{"compound": "trigonal Co4MnTa", "space_group": "P3m1", "method": "r2SCAN", "volume [Å³ per atom]": 12.4}